Q: What does r2SCAN with HSE06 band edges give for the point defect Ti_Mg in Mg3N4SrTi (I41/a) (16f site at (0.02, 0.41, 0.06), most favorable growth conditions for the defect) (remark: further charges may be stable)?
A: The formation energy in the +2 charge state with the Fermi level at the valence band maximum is -3.87 eV.

Task: estimate the r2SCAN+rVV10 with HSE06 band edges result for the point defect La_Cd in wurtzite CdSe (P63mc) (in the growth environment that most promotes this defect) (remark: further charges may be stable).
Answer: formation energy in the +1 charge state with the Fermi level at the valence band maximum -0.15 eV and formation energy in the 0 charge state with the Fermi level at the valence band maximum 1.42 eV

Q: What does r2SCAN with HSE06 band edges give for O vacancy in Y2Hf2O5Se2 (I4/mmm) (site 8g at 0 0.5 0.1, in the growth that favours it most) (remark: further charges may be stable)?
A: The formation energy in the +2 charge state with the Fermi level at the valence band maximum is -1.09 eV, the formation energy in the +1 charge state with the Fermi level at the valence band maximum is -0.29 eV and the formation energy in the 0 charge state with the Fermi level at the valence band maximum is 1.09 eV.

Task: estimate the r2SCAN with HSE06 band edges result for the point defect Sc_i in spinel O4Sc2Zn (in the growth environment that most promotes this defect) (remark: further charges may be stable).
Answer: formation energy in the +3 charge state with the Fermi level at the valence band maximum -6.65 eV and formation energy in the +2 charge state with the Fermi level at the valence band maximum -2.39 eV

Q: What does r2SCAN with HSE06 band edges give for the point defect H_i in BaO3Sr2 (P-3m1) (in the growth environment that most promotes this defect) (remark: further charges may be stable)?
A: The formation energy in the +1 charge state with the Fermi level at the valence band maximum is -1.50 eV and the formation energy in the -1 charge state with the Fermi level at the valence band maximum is 4.79 eV.

Task: estimate the r2SCAN+rVV10 with HSE06 band edges result for the point defect O_P in PSbSr2Zn (P21/m) (in the growth environment that most promotes this defect).
Answer: formation energy in the +1 charge state with the Fermi level at the valence band maximum 0.91 eV, formation energy in the 0 charge state with the Fermi level at the valence band maximum 1.53 eV and formation energy in the -1 charge state with the Fermi level at the valence band maximum 2.36 eV

Task: estimate the r2SCAN with HSE06 band edges result for Ho at the Ag position in cubic K2AgSb3O9 (#201) (defect formation energy minimized over growth conditions) (remark: further charges may be stable).
Answer: formation energy in the +2 charge state with the Fermi level at the valence band maximum -1.35 eV and formation energy in the 0 charge state with the Fermi level at the valence band maximum 4.22 eV

Task: estimate the r2SCAN+rVV10 with HSE06 band edges result for the point defect Ni_Mg in AgInMg2Se4 (Cm) (2a position (0.23, 0, 0.58), optimal growth conditions for forming this defect) (remark: further charges may be stable).
Answer: formation energy in the 0 charge state with the Fermi level at the valence band maximum 0.61 eV and formation energy in the -1 charge state with the Fermi level at the valence band maximum 1.90 eV

Task: estimate the r2SCAN+rVV10 with HSE06 band edges result for the point defect F_Te in BeTe2Zn (Pmn21) (2a position (0, 0.39, 0.27), optimal growth conditions for forming this defect).
Answer: formation energy in the +1 charge state with the Fermi level at the valence band maximum 1.67 eV, formation energy in the 0 charge state with the Fermi level at the valence band maximum 3.27 eV and formation energy in the -1 charge state with the Fermi level at the valence band maximum 4.13 eV

Q: What does r2SCAN with HSE06 band edges give for H vacancy in RbH2PO2 (Pnma) (site 4c at -0.02 0.25 0.55, in equilibrium with the phases into which the crystal would decompose) (remark: From another starting structure this defect rearranged the whole cell, so a lower form exists, its energies are upper limits, and its levels may be wrong)?
A: The formation energy in the +1 charge state with the Fermi level at the valence band maximum is -0.86 eV, the formation energy in the 0 charge state with the Fermi level at the valence band maximum is 1.39 eV and the formation energy in the -1 charge state with the Fermi level at the valence band maximum is 5.73 eV.

Task: estimate the r2SCAN+rVV10 with HSE06 band edges result for the point defect V_S in ordered GeSe0.875S0.125 (P-1) (in the growth environment that most promotes this defect) (remark: further charges may be stable).
Answer: formation energy in the +2 charge state with the Fermi level at the valence band maximum 1.02 eV, formation energy in the +1 charge state with the Fermi level at the valence band maximum 1.50 eV, formation energy in the 0 charge state with the Fermi level at the valence band maximum 1.86 eV, formation energy in the -1 charge state with the Fermi level at the valence band maximum 2.67 eV and formation energy in the -2 charge state with the Fermi level at the valence band maximum 3.65 eV

Q: What does r2SCAN with HSE06 band edges give for O on P's site in RuP3 (P-1) (site 2i at 0.18 0.05 0.94, in the growth that favours it most) (remark: further charges may be stable)?
A: The formation energy in the +1 charge state with the Fermi level at the valence band maximum is 0.98 eV and the formation energy in the 0 charge state with the Fermi level at the valence band maximum is 2.27 eV.

Task: estimate the r2SCAN with HSE06 band edges result for the point defect H_i in two-layer pseudowollastonite (CaO3Si) (C2/c) (in the growth environment that most promotes this defect).
Answer: formation energy in the +1 charge state with the Fermi level at the valence band maximum -2.20 eV, formation energy in the 0 charge state with the Fermi level at the valence band maximum 2.98 eV and formation energy in the -1 charge state with the Fermi level at the valence band maximum 6.27 eV

Q: What does r2SCAN with HSE06 band edges give for the point defect Ti_Ta in ordered LiTa0.75Nb0.25O3 (R3) (3a position (0, 0, 0.89), optimal growth conditions for forming this defect)?
A: The formation energy in the -1 charge state with the Fermi level at the valence band maximum is 2.93 eV.

Task: estimate the r2SCAN with HSE06 band edges result for the point defect V_In in InMgS4Y (Imma) (in the growth environment that most promotes this defect).
Answer: formation energy in the -3 charge state with the Fermi level at the valence band maximum 6.91 eV

Task: estimate the r2SCAN+rVV10 with HSE06 band edges result for the point defect Pm_Ba in ordered BaSe0.25S0.75 (Cmmm) (4g site at (0.24, 0, 0), under growth conditions most favorable to the defect) (remark: further charges may be stable).
Answer: formation energy in the +1 charge state with the Fermi level at the valence band maximum -2.47 eV and formation energy in the 0 charge state with the Fermi level at the valence band maximum 0.49 eV